{"formula": "Mg₂In₃VS₈", "sg": "R-3m", "xc": "r2SCAN", "E_above_hull [meV per atom]": 30, "cohesion energy [eV atom⁻¹]": 3.88, "crystal density [g/cm3]": 3.82}
{"formula": "Y5TeSe4", "sg": "C2/m", "xc": "r2SCAN+rVV10", "optical dielectric constant (real part, 633 nm)": -4.8, "Im(ε) at 633 nm": 3.2}
{"formula": "cubic Be₂C (111)/rhombohedral Al₂O₃ (01-12) interface", "xc": "r2SCAN+rVV10", "W_sep [J/m2]": 1.63, "shortest interfacial contact distance [angstrom]": 1.63, "interface dipole potential [eV]": 0.157}
{"formula": "Bi2Cu9Ti12O36", "sg": "P-3", "xc": "r2SCAN+U", "enthalpy of formation [eV atom⁻¹]": -2.37}
{"formula": "wurtzite ZnO", "sg": "P63mc", "case": "Si on Zn's site next to Sn on Zn's site", "xc": "r2SCAN", "metastable transition level ε(3+/2+) measured from the VBM [eV]": 0.36}
{"formula": "LaRuGa", "sg": "Pnma", "xc": "r2SCAN", "shortest Ru–Ga bond length [angstrom]": 2.56, "shortest La–Ru bond length [angstrom]": 2.85}
{"formula": "Y₂ThRu₃", "sg": "P-3m1", "xc": "r2SCAN", "optical dielectric constant (real part, 633 nm)": 2.5, "Im(ε) at 633 nm": 14}
{"formula": "Sc₂SiTe", "sg": "R3m", "xc": "HISS", "volume [Å³/atom]": 23.3}
{"formula": "BaThV₂O₈", "sg": "P-3m1", "xc": "r2SCAN", "principal component of the electric field gradient at the barium site [×10²¹ V/m²]": -15.0, "EFG asymmetry (Ba)": 0.00, "magnitude of e²qQ/h at the Ba site [MHz]": 85.3, "max. NQR freq. (Ba) [MHz]": 42.7, "principal component of the electric field gradient at the thorium site [×10²¹ V/m²]": -62.9, "EFG asymmetry (Th)": 0.00}
{"formula": "KGeWO₅", "sg": "C2/c", "xc": "r2SCAN+U shifted to the HSE06 gap", "refractive index nc at 589 nm": 1.57, "refractive index along a* (λ = 589 nm)": 2.11, "index of refraction along b at a wavelength of 589 nm": 2.23}
{"formula": "Sr₂Cu₄Zn₅", "sg": "C2/m", "xc": "r2SCAN", "average QTAIM atomic volume of Sr [Å^3]": 20.0, "average QTAIM atomic volume of Cu [Å^3]": 18.0, "average QTAIM atomic volume of Zn [Å^3]": 19.4}
{"formula": "zinc-blende ZnTe", "case": "diffusion of interstitial Hf, q = +1, unpaired electrons: 3", "xc": "HSE06", "remark": "The search reached its limit of time before it had tried every likely hop, so a lower path is likelier than usual; If the spin changes on the way, to 1 unpaired electrons, the barrier in r2SCAN could be as low as 0.99 eV; this method missed its lab check", "migration energy barrier for 3D percolation [eV]": 1.76}
{"formula": "HfNbGaC", "sg": "P-3m1", "xc": "r2SCAN", "principal component of the electric field gradient at the hafnium site [×10²¹ V/m²]": 10.7, "EFG asymmetry (Hf)": 0.00, "magnitude of e²qQ/h at the Hf site [MHz]": 869, "max. NQR freq. (Hf) [MHz]": 186, "principal component of the electric field gradient at the niobium site [×10²¹ V/m²]": 0.42, "EFG asymmetry (Nb)": 0.00}
{"formula": "YScIr", "sg": "P31m", "case": "substitutional La on the Y site, 1/9 substitution", "xc": "r2SCAN", "DOS near EF (about ±0.4 eV) [states/eV per atom]": 0.944}
{"formula": "MgMn₃Pt₁₂", "sg": "P4/mmm", "xc": "r2SCAN", "ωp [eV]": 4.95, "RMS Fermi velocity [×10⁵ m/s]": 4.39, "ρ0λ product [×10⁻¹⁶ Ω m²]": 9.74, "plasma frequency along the direction where it is lowest [eV]": 4.53, "largest intraband plasma frequency [eV]": 5.15, "resistivity scaling figure of merit ρλ for the best axis [×10⁻¹⁶ Ω m²]": 9.02}
{"formula": "Lu₃C", "sg": "Immm", "xc": "PBEsol", "remark": "without LO-TO splitting", "ω_max(Γ) [cm⁻¹]": 405}
{"formula": "SrBeI₄", "sg": "P2₁/m", "xc": "r2SCAN+rVV10", "E_above_hull [meV per atom]": 9, "cohesion energy [eV atom⁻¹]": 3.23, "crystal density [g/cm3]": 4.35, "DFT+SOC formation energy [eV atom⁻¹]": -1.269}
{"formula": "ZrMn₆Ge₅Sb", "sg": "P-6m2", "xc": "r2SCAN", "volume [Å³/atom]": 14.8}
{"formula": "Hf₃Si₃N₈", "sg": "C2", "case": "biaxial ε∥ = -0.5%, (001) plane", "xc": "r2SCAN", "unit-cell parameter a [angstrom]": 9.221, "length of lattice vector b [angstrom]": 7.300, "lattice parameter c [angstrom]": 6.589, "crystal density [g/cm3]": 7.539, "mean nearest-neighbour (NN) spacing [angstrom]": 1.790, "shortest center-to-vertex distance in the Si coordination polyhedron [angstrom]": 1.693}
{"formula": "SrSn₃S₄", "sg": "Pm", "case": "substitutional Fe on the Sn site, Wyckoff 1a (0.21, 0, 0.51), at the chemical potential limit that most favors the defect", "xc": "r2SCAN+rVV10 with HSE06 band edges", "formation energy (EF = Eg/2) [eV]": 0.98}
{"formula": "YCr₀.₅Ti₀.₅O₃", "sg": "Pnma", "case": "configurationally random alloy", "xc": "r2SCAN+U", "average titanium–oxygen nearest-neighbour (NN) separation [angstrom]": 2.04, "average chromium–oxygen nearest-neighbour (NN) separation [angstrom]": 2.00}
{"formula": "amorphous Nb73Ge27 oxide", "xc": "r2SCAN+rVV10", "remark": "a learned potential made the glass", "harmonic specific heat at 100 K [J g⁻¹ K⁻¹]": 0.207, "harmonic specific heat at 150 K [J g⁻¹ K⁻¹]": 0.307, "harmonic specific heat at 200 K [J g⁻¹ K⁻¹]": 0.385, "harmonic specific heat at 250 K [J g⁻¹ K⁻¹]": 0.444, "harmonic specific heat at 300 K [J g⁻¹ K⁻¹]": 0.488, "harmonic specific heat at 400 K [J g⁻¹ K⁻¹]": 0.549}
{"formula": "ZrIr₂Zn", "sg": "P4/mmm", "xc": "r2SCAN", "C_abs/V of a small sphere in water (400–700 nm) [μm²/μm³]": 8.2, "C_abs/V of a small sphere in water (700–1350 nm) [μm²/μm³]": 3.0}
{"formula": "CsRbAs2S4", "sg": "C2", "xc": "r2SCAN+rVV10", "enthalpy of formation [eV atom⁻¹]": -0.74}